Formula & Symmetry & Theory & Remark & Result \\
\hline
AlB$_{3}$N$_{4}$ & Imm2 & PET-OMat-S+D3(BJ) (machine-learned potential) & - & volume of the conventional unit cell (16 atoms) 169.8 Å³; volume per atom 10.61 Å³ \\
Ba2AgAu4Sb3 & P-4m2 & PBEsol & - & volume of the conventional unit cell 250.7 Å³; number of formula units Z 1 \\
CuRu & P$\bar{6}$m2 & LDA & - & volume of the conventional unit cell 24.61 Å³; number of atoms in the cell 2 \\
AgSbSn$_{2}$O$_{6}$ & R3 & optB88-vdW & doubtful: it relaxed to a cell whose proportions differ from the given one's by over 8% & volume of the conventional unit cell (hexagonal axes, Z = 3) 432.8 Å³ \\
LaBe2N2 & I41/amd & r2SCAN & - & volume of the conventional unit cell (Z = 4) 264.0 Å³ \\
hcp palladium & - & PBEsol & - & volume of the conventional unit cell 29.34 Å³; number of atoms in the cell 2; volume per atom 14.67 Å³ \\
Zn$_{3}$Pt$_{2}$Y & Cmmm & r2SCAN & - & volume of the conventional unit cell (12 atoms) 204.1 Å³ \\
CoNiAsP & Pmm2 & PET-OMat-S (machine-learned potential) & - & volume of the conventional unit cell 105.0 Å³; number of atoms in the cell 8 \\
BVO & P3$_{2}$21 & PBEsol & - & volume of the conventional unit cell (18 atoms) 312.3 Å³ \\
YGa3 & Pm-3m & PBEsol & - & volume of the conventional unit cell (4 atoms) 74.55 Å³ \\
ZnCd$_{2}$Te$_{3}$ & I$\bar{4}$m2 & PBEsol & - & volume of the conventional unit cell 384.4 Å³; number of atoms in the cell 12 \\
MgPb$_{2}$S$_{3}$ & Amm2 & SevenNet-0 (machine-learned potential) & - & volume of the conventional unit cell 606.6 Å³; number of atoms in the cell 24 \\
GeFBr & C2/m & rVV10 & - & volume of the conventional unit cell 285.6 Å³; number of atoms in the cell 12 \\
CsInI3 & R-3, No. 148 & r2SCAN & - & volume of the conventional unit cell (hexagonal axes) 1370 Å³; number of atoms in the cell 30 \\
Ni5P & P4/mcc & PBE & - & volume of the conventional unit cell 136.4 Å³; number of atoms in the cell 12 \\
PbSi$_{2}$Ge$_{3}$ & F222 & r2SCAN & - & volume of the conventional unit cell 583.2 Å³; number of formula units Z 4; volume per atom 24.30 Å³ \\
La3CI5 & P-1 & PBEsol & - & volume of the conventional unit cell (Z = 2) 661.2 Å³ \\
SnPbNa$_{2}$Cl$_{6}$ & R3 & PBEsol & - & volume of the conventional unit cell (hexagonal axes) 840.7 Å³; number of formula units Z 3 \\
distrontium ruthenate & Pbam & r2SCAN & - & volume of the conventional unit cell 196.4 Å³; number of atoms in the cell 14 \\
Cr & Im-3m & SevenNet-l3i5 (machine-learned potential) & - & volume of the conventional unit cell 23.22 Å³; number of atoms in the cell 2; volume per atom 11.61 Å³ \\
InGa3N4 & Pmn21 & r2SCAN & - & volume of the conventional unit cell 197.0 Å³; number of atoms in the cell 16; volume per atom 12.31 Å³ \\
VAgRb$_{2}$Se$_{4}$ & P4$_{2}$/nnm & r²SCAN+rVV10 & - & volume of the conventional unit cell (Z = 2) 457.6 Å³ \\
GaAuNi$_{2}$ & Cmmm & LDA & - & volume of the conventional unit cell 100.5 Å³; number of atoms in the cell 8 \\
Ti$_{3}$S$_{4}$SeTe & P3m1 & r²SCAN+D3(BJ) & - & volume of the conventional unit cell 186.1 Å³; number of formula units Z 1 \\
CuPdSi$_{3}$Ge & R3m & PBE & - & volume of the conventional unit cell (hexagonal axes) 294.1 Å³; number of formula units Z 3 \\
ordered BiSbS$_{1.5}$Te$_{0.25}$Se$_{1.25}$ & Pm & rev-vdW-DF2 & - & volume of the conventional unit cell (20 atoms) 541.2 Å³; volume per atom 27.06 Å³ \\
Al$_{3}$CuNiPt & P4mm & r²SCAN+rVV10 & - & volume of the conventional unit cell 77.66 Å³; number of atoms in the cell 6 \\
HgPd & P2$_{1}$3 & r2SCAN & - & volume of the conventional unit cell (8 atoms) 144.9 Å³; volume per atom 18.11 Å³ \\
RbCdMoF6 & Imma & r²SCAN+U & - & volume of the conventional unit cell 672.5 Å³; number of atoms in the cell 36 \\
TaTi2VSi4 & Pmm2 & optB88-vdW & - & volume of the conventional unit cell 118.3 Å³; number of formula units Z 1; volume per atom 14.79 Å³ \\
PtInTl & F-43m & PBEsol & - & volume of the conventional unit cell (Z = 4) 272.6 Å³ \\
SnSiGeO6 & P2 & LDA & - & volume of the conventional unit cell (9 atoms) 152.3 Å³ \\